First-principles data

r²SCAN+rVV10 gives CuTl2LiSe4 (space group #82) a rms displacement along one axis at 0 K (Li) of 0.092 Å, a rms displacement along one axis at 0 K (Tl) of 0.041 Å, a rms displacement along one axis at 0 K (Cu) of 0.055 Å and a rms displacement along one axis at 0 K (Se) of 0.046 Å.

DFT-r2SCAN gives Cu2YO4 (space group #15) a rms displacement along one axis at 0 K (Y) of 0.034 Å, a rms displacement along one axis at 0 K (Cu) of 0.037 Å and a rms displacement along one axis at 0 K (O) of 0.053 Å.

r²SCAN+rVV10 gives ordered InSb0.125As0.875 (space group #216) a rms displacement along one axis at 0 K (In) of 0.042 Å, a rms displacement along one axis at 0 K (Sb) of 0.040 Å and a rms displacement along one axis at 0 K (As) of 0.043 Å.

DFT-r2SCAN gives OsSbS (space group P21/c) a rms displacement along one axis at 0 K (Os) of 0.025 Å, a rms displacement along one axis at 0 K (Sb) of 0.030 Å and a rms displacement along one axis at 0 K (S) of 0.041 Å.